Computed values

crystal; space group; case; theory; remark; result
m-zirconia; -; complex formed by Ca on the Zr site and Nb on the Zr site; HSE06; -; "(1−/2−) level relative to the valence band maximum 4.23 eV; (1−/2−) level's depth below the conduction band minimum 0.98 eV; (2−/3−) level relative to the valence band maximum 4.84 eV; (2−/3−) level's depth below the conduction band minimum 0.37 eV"
M-LiO8Ta3; -; vacancy on the O sublattice, 8f site at (0.15, 0.05, 0.06); DD-RSH-CAM; further charges may be stable; "(2+/1+) level relative to the valence band maximum 4.72 eV; (2+/1+) level's depth below the conduction band minimum 1.49 eV; (1+/0) level relative to the valence band maximum 4.80 eV; (1+/0) level's depth below the conduction band minimum 1.41 eV"
chalcopyrite CuAlS2; I-42d; Al on S's site; HSE06; -; "(2+/1+) level relative to the valence band maximum 0.24 eV; (2+/1+) level's depth below the conduction band minimum 2.92 eV; (1+/0) level relative to the valence band maximum 1.38 eV; (1+/0) level's depth below the conduction band minimum 1.78 eV; (0/1−) level relative to the valence band maximum 2.27 eV; (0/1−) level's depth below the conduction band minimum 0.89 eV"
ordered Ba1.5Ca0.5Si; Ibam, orthorhombic; P on the Si site; r²SCAN with HSE06 band edges; further charges may be stable; "(1+/0) level relative to the valence band maximum 0.34 eV; (1+/0) level's depth below the conduction band minimum 0.00 eV"
wurtzite ZnO; P63mc; N on O's site next to S on O's site; r2SCAN; N_O–S_O can rearrange into a lower defect; "(3+/2+) level relative to the valence band maximum -0.71 eV; (2+/1+) level relative to the valence band maximum -0.34 eV; (1+/0) level relative to the valence band maximum -0.11 eV; (0/1−) level relative to the valence band maximum 0.83 eV"
orthorhombic-I hafnium oxide; -; vacancy on the Hf sublattice; r²SCAN with HSE06 band edges; -; "(3−/4−) level relative to the valence band maximum 2.10 eV; (3−/4−) level's depth below the conduction band minimum 3.87 eV"
BeO3Zn2; Imm2, orthorhombic; interstitial H; HSE06; -; "(1+/0) level relative to the valence band maximum 3.52 eV; (1+/0) level's depth below the conduction band minimum 0.06 eV"
BeMgP4Sn2; I-4, tetragonal; vacancy on the P sublattice; HSE06; -; "(1+/0) level relative to the valence band maximum 0.62 eV; (1+/0) level's depth below the conduction band minimum 1.25 eV; (0/1−) level relative to the valence band maximum 0.98 eV; (0/1−) level's depth below the conduction band minimum 0.89 eV"
Cu(C4H4N2)(SCN); P21, monoclinic; vacancy on the H sublattice, crystallographic site 2a located at 0.38, 0.57, 0.39; HSE06; -; "(0/1−) level relative to the valence band maximum 1.65 eV; (0/1−) level's depth below the conduction band minimum 0.85 eV"
Ba3Nb2O2(PO4)4; P-1; interstitial H; r²SCAN with HSE06 band edges; -; "(1+/0) level relative to the valence band maximum 3.60 eV; (1+/0) level's depth below the conduction band minimum 1.30 eV; (0/1−) level relative to the valence band maximum 4.58 eV; (0/1−) level's depth below the conduction band minimum 0.31 eV"
HgCd2Te2Se; Cmc21; Li on Cd's site; HSE06; -; "(0/1−) level relative to the valence band maximum 0.03 eV; (0/1−) level's depth below the conduction band minimum 0.98 eV"
Ba2Na2O2S4U; P-1, triclinic; La on the Ba site; HSE06; further charges may be stable; "(1+/0) level relative to the valence band maximum 1.29 eV; (1+/0) level's depth below the conduction band minimum 1.27 eV"
ordered Ga0.875Al0.125P; F-43m, cubic; vacancy on the P sublattice, 16e site (0.88, 0.88, 0.88); HSE06; further charges may be stable; "(3+/1+) level relative to the valence band maximum 0.26 eV; (3+/1+) level's depth below the conduction band minimum 2.01 eV; (1+/0) level relative to the valence band maximum 1.32 eV; (1+/0) level's depth below the conduction band minimum 0.95 eV; (0/1−) level relative to the valence band maximum 1.34 eV; (0/1−) level's depth below the conduction band minimum 0.93 eV"
MgO; Fm-3m; B on Mg's site; r2SCAN; -; "(1+/0) level relative to the valence band maximum 4.74 eV; (0/1−) level relative to the valence band maximum 5.43 eV"
zinc-blende SiGe; F-43m; Sb on Si's site next to a vacancy of Si, an ordered alloy; HSE06; "Sb_Si–v_Si(-1) can rearrange into a lower defect; Sb_Si–v_Si(-2) can rearrange into a lower defect; Sb_Si–v_Si can rearrange into a lower defect"; "(1−/2−) level relative to the valence band maximum 0.77 eV; (1−/2−) level's depth below the conduction band minimum 0.32 eV"
a-Ge0.3333O0.6667; -; As on the Ge site, averaged over sites; r2SCAN; "the same calculation in HSE06 failed its lab check; a learned potential made the glass"; "(1+/0) level relative to the valence band maximum 2.93 eV; (0/1−) level relative to the valence band maximum 2.13 eV; (1+/1−) level relative to the valence band maximum 2.53 eV"
KLi4NbO5; P-1, triclinic; N on the O site, Wyckoff site 2i, x = 0.42, y = 0.71, z = 0.87; r²SCAN with HSE06 band edges; further charges may be stable; "(3+/2+) level relative to the valence band maximum 0.78 eV; (3+/2+) level's depth below the conduction band minimum 4.81 eV; (2+/0) level relative to the valence band maximum 1.38 eV; (2+/0) level's depth below the conduction band minimum 4.21 eV; (0/1−) level relative to the valence band maximum 1.95 eV; (0/1−) level's depth below the conduction band minimum 3.64 eV"
GeInTe3; R-3, rhombohedral; Br on the Te site; HSE06; further charges may be stable; "(1+/1−) level relative to the valence band maximum 1.06 eV; (1+/1−) level's depth below the conduction band minimum 0.09 eV"
yttrium fluoride (YF3); P63/m, hexagonal; interstitial Cu; HSE06; further charges may be stable; "(3+/2+) level relative to the valence band maximum 0.43 eV; (3+/2+) level's depth below the conduction band minimum 10.00 eV; (2+/1+) level relative to the valence band maximum 3.97 eV; (2+/1+) level's depth below the conduction band minimum 6.46 eV; (1+/0) level relative to the valence band maximum 8.30 eV; (1+/0) level's depth below the conduction band minimum 2.13 eV"
BeS5Zn4; I-4m2, tetragonal; interstitial S; HSE06; -; "(1−/2−) level relative to the valence band maximum 3.18 eV; (1−/2−) level's depth below the conduction band minimum 0.58 eV"
Ca5Ge3O11; P-1, triclinic; Ca antisite on the Ge site, Wyckoff site 2i, x = 0.45, y = 0.43, z = 0.27; HSE06; -; "(3+/2+) level relative to the valence band maximum 0.30 eV; (3+/2+) level's depth below the conduction band minimum 4.89 eV; (2+/0) level relative to the valence band maximum 1.61 eV; (2+/0) level's depth below the conduction band minimum 3.58 eV; (0/1−) level relative to the valence band maximum 2.18 eV; (0/1−) level's depth below the conduction band minimum 3.01 eV"
lithium orthoniobate (Li3NbO4); P2/c, monoclinic; interstitial Li; HSE06; further charges may be stable; "(1+/0) level relative to the valence band maximum 4.58 eV; (1+/0) level's depth below the conduction band minimum 0.90 eV"
KNaTe; Pnma, orthorhombic; N on the Te site; r²SCAN+rVV10 with HSE06 band edges; -; "(0/1−) level relative to the valence band maximum 2.16 eV; (0/1−) level's depth below the conduction band minimum 0.73 eV"
AgGaHg2S4; I-42m, tetragonal; Mn on the Ga site; r²SCAN with HSE06 band edges; further charges may be stable; "(2+/1+) level relative to the valence band maximum 0.14 eV; (2+/1+) level's depth below the conduction band minimum 1.05 eV; (1+/0) level relative to the valence band maximum 0.49 eV; (1+/0) level's depth below the conduction band minimum 0.70 eV; (0/1−) level relative to the valence band maximum 0.72 eV; (0/1−) level's depth below the conduction band minimum 0.46 eV"
Ba2GeS4; Pnma, orthorhombic; Fe on the Ge site; r²SCAN+rVV10 with HSE06 band edges; The perfect crystal gains by a distortion that a defect or a carrier set off in another calculation, so it is probably unstable at 0 K, and these numbers are for the undistorted form; "(1−/2−) level relative to the valence band maximum 2.82 eV; (1−/2−) level's depth below the conduction band minimum 0.55 eV"
B5NaO9Pb; P21/c, monoclinic; vacancy on the O sublattice, 4e site (0.43, 0.63, 0.73); HSE06; further charges may be stable; "(2+/0) level relative to the valence band maximum 3.39 eV; (2+/0) level's depth below the conduction band minimum 2.56 eV"
FeOCl-type titanium nitride iodide; -; vacancy on the N sublattice; HSE06; further charges may be stable; "(3+/2+) level relative to the valence band maximum 0.35 eV; (3+/2+) level's depth below the conduction band minimum 0.19 eV; (2+/1+) level relative to the valence band maximum 0.43 eV; (2+/1+) level's depth below the conduction band minimum 0.12 eV; (1+/0) level relative to the valence band maximum 0.55 eV; (1+/0) level's depth below the conduction band minimum 0.00 eV"
α-vanadium pentoxide; -; interstitial O; HSE06; further charges may be stable; "(0/2−) level relative to the valence band maximum 2.92 eV; (0/2−) level's depth below the conduction band minimum 0.45 eV"
ordered Mg0.25Hg0.75Te; P-43m, cubic; Al on the Mg site; r²SCAN+rVV10 with HSE06 band edges; -; "(1+/0) level relative to the valence band maximum 0.76 eV; (1+/0) level's depth below the conduction band minimum 0.00 eV"
ZrCuSiAs-type AsLaOZn; -; Li on the Zn site; HSE06; -; "(0/1−) level relative to the valence band maximum 0.01 eV; (0/1−) level's depth below the conduction band minimum 1.29 eV"
devitrite (Ca3Na2O16Si6); -; interstitial H; r²SCAN with HSE06 band edges; -; "(1+/1−) level relative to the valence band maximum 3.79 eV; (1+/1−) level's depth below the conduction band minimum 2.29 eV"
B6F2Li2O9; Cc, monoclinic; interstitial F; r²SCAN with HSE06 band edges; -; "(0/1−) level relative to the valence band maximum 2.08 eV; (0/1−) level's depth below the conduction band minimum 6.04 eV"